Simulation summary

Within r2SCAN, SrLa3V4O16 (space group P-4m2) is found to have a phonon contribution to the entropy (T = 50 K) of 43 J/(mol K), a phonon contribution to the entropy (T = 100 K) of 154 J/(mol K), a phonon contribution to the entropy (T = 200 K) of 370 J/(mol K), a phonon contribution to the entropy (T = 298 K) of 538 J/(mol K), a phonon contribution to the entropy (T = 600 K) of 898 J/(mol K) and a phonon contribution to the entropy (T = 1000 K) of 1188 J/(mol K).
CsKSiSeS2 (space group C2/m) was studied in r2SCAN+rVV10, where its phonon contribution to the entropy (T = 50 K) equals 42.6 J/(mol K), its phonon contribution to the entropy (T = 100 K) equals 97.2 J/(mol K), its phonon contribution to the entropy (T = 200 K) equals 173.4 J/(mol K), its phonon contribution to the entropy (T = 298 K) equals 225.6 J/(mol K), its phonon contribution to the entropy (T = 600 K) equals 324.6 J/(mol K) and its phonon contribution to the entropy (T = 1000 K) equals 399.6 J/(mol K).
SiC (space group P3m1) was studied in r2SCAN, where its phonon contribution to the entropy (T = 50 K) equals 0.2 J/(mol K), its phonon contribution to the entropy (T = 100 K) equals 1.4 J/(mol K), its phonon contribution to the entropy (T = 200 K) equals 7.8 J/(mol K), its phonon contribution to the entropy (T = 298 K) equals 16.2 J/(mol K), its phonon contribution to the entropy (T = 600 K) equals 40.6 J/(mol K) and its phonon contribution to the entropy (T = 1000 K) equals 63.2 J/(mol K). In the lab, SiC (hexagonal, P63mc) shows a standard entropy of 3.94 cal/(mol K) (298.15 K).
Within r2SCAN, SrInF5 (space group C2/c) is found to have a phonon contribution to the entropy (T = 50 K) of 11.9 J/(mol K), a phonon contribution to the entropy (T = 100 K) of 45.5 J/(mol K), a phonon contribution to the entropy (T = 200 K) of 118.3 J/(mol K), a phonon contribution to the entropy (T = 298 K) of 175.0 J/(mol K), a phonon contribution to the entropy (T = 600 K) of 288.4 J/(mol K) and a phonon contribution to the entropy (T = 1000 K) of 375.2 J/(mol K).
CoMn2S4 (space group C2/m) was studied in r2SCAN, where its phonon contribution to the entropy (T = 50 K) equals 16.1 J/(mol K), its phonon contribution to the entropy (T = 100 K) equals 60.9 J/(mol K), its phonon contribution to the entropy (T = 200 K) equals 145.6 J/(mol K), its phonon contribution to the entropy (T = 298 K) equals 207.2 J/(mol K), its phonon contribution to the entropy (T = 600 K) equals 324.1 J/(mol K) and its phonon contribution to the entropy (T = 1000 K) equals 411.6 J/(mol K).
Within r2SCAN, ZnMoN2 (space group P63/mmc) is found to have a phonon contribution to the entropy (T = 50 K) of 3.2 J/(mol K), a phonon contribution to the entropy (T = 100 K) of 15.6 J/(mol K), a phonon contribution to the entropy (T = 200 K) of 44.8 J/(mol K), a phonon contribution to the entropy (T = 298 K) of 71.2 J/(mol K), a phonon contribution to the entropy (T = 600 K) of 130.0 J/(mol K) and a phonon contribution to the entropy (T = 1000 K) of 178.4 J/(mol K).
ScH2Br (space group R-3m) was studied in r2SCAN+rVV10, where its phonon contribution to the entropy (T = 50 K) equals 4.8 J/(mol K), its phonon contribution to the entropy (T = 100 K) equals 19.2 J/(mol K), its phonon contribution to the entropy (T = 200 K) equals 45.6 J/(mol K), its phonon contribution to the entropy (T = 298 K) equals 66.4 J/(mol K), its phonon contribution to the entropy (T = 600 K) equals 114.4 J/(mol K) and its phonon contribution to the entropy (T = 1000 K) equals 158.4 J/(mol K).
HfCo2Si2 (space group I4/mmm) was studied in r2SCAN, where its phonon contribution to the entropy (T = 50 K) equals 7.5 J/(mol K), its phonon contribution to the entropy (T = 100 K) equals 30.5 J/(mol K), its phonon contribution to the entropy (T = 200 K) equals 79.0 J/(mol K), its phonon contribution to the entropy (T = 298 K) equals 117.5 J/(mol K), its phonon contribution to the entropy (T = 600 K) equals 197.0 J/(mol K) and its phonon contribution to the entropy (T = 1000 K) equals 259.0 J/(mol K).
Within r2SCAN, Ni3Sn-type ZrNi3 is found to have a phonon contribution to the entropy (T = 50 K) of 6.0 J/(mol K), a phonon contribution to the entropy (T = 100 K) of 30.4 J/(mol K), a phonon contribution to the entropy (T = 200 K) of 80.4 J/(mol K), a phonon contribution to the entropy (T = 298 K) of 116.0 J/(mol K), a phonon contribution to the entropy (T = 600 K) of 183.2 J/(mol K) and a phonon contribution to the entropy (T = 1000 K) of 233.6 J/(mol K).
RbGe3TaO9 (space group P-6c2) was studied in r2SCAN, where its phonon contribution to the entropy (T = 50 K) equals 36 J/(mol K), its phonon contribution to the entropy (T = 100 K) equals 99 J/(mol K), its phonon contribution to the entropy (T = 200 K) equals 214 J/(mol K), its phonon contribution to the entropy (T = 298 K) equals 308 J/(mol K), its phonon contribution to the entropy (T = 600 K) equals 511 J/(mol K) and its phonon contribution to the entropy (T = 1000 K) equals 678 J/(mol K).
Ca2ZnSnO5 (space group Cmc21) was studied in r2SCAN, where its phonon contribution to the entropy (T = 50 K) equals 10.8 J/(mol K), its phonon contribution to the entropy (T = 100 K) equals 43.2 J/(mol K), its phonon contribution to the entropy (T = 200 K) equals 118.8 J/(mol K), its phonon contribution to the entropy (T = 298 K) equals 183.6 J/(mol K), its phonon contribution to the entropy (T = 600 K) equals 322.2 J/(mol K) and its phonon contribution to the entropy (T = 1000 K) equals 432.9 J/(mol K).
Within r2SCAN, BaGa2B2O7 (space group Cmcm) is found to have a phonon contribution to the entropy (T = 50 K) of 18 J/(mol K), a phonon contribution to the entropy (T = 100 K) of 61 J/(mol K), a phonon contribution to the entropy (T = 200 K) of 145 J/(mol K), a phonon contribution to the entropy (T = 298 K) of 216 J/(mol K), a phonon contribution to the entropy (T = 600 K) of 376 J/(mol K) and a phonon contribution to the entropy (T = 1000 K) of 515 J/(mol K).